First-principles data

GGA-PBE run on BInN2 [P3m1] finished: cell volume = 42.72 Å³, number of atoms in the cell = 4
LDA run on S2Se2TaW [P3m1] finished: volume of the unit cell = 114.1 Å³, number of atoms in the cell = 6, volume per atom = 19.01 Å³
GGA-PBEsol run on Al6AsNP4 [P3m1] finished: unit cell volume (12 atoms) = 229.7 Å³, volume per atom = 19.14 Å³
MACE-MPA-0 (machine-learned potential) run on NiTiZr2 [P4mm] finished: volume of the conventional unit cell (Z = 1) = 72.81 Å³